formula & space group & method & result \\
\hline
InSn & C2/m & GGA-PBEsol & unit cell volume (4 atoms) 103.4 Å³; volume per atom 25.85 Å³ \\
Hf$_{2}$ZrW$_{3}$N$_{6}$ & P3 & PET-MAD-S 1.6 (machine-learned potential) & cell volume 139.7 Å³; number of atoms in the cell 12 \\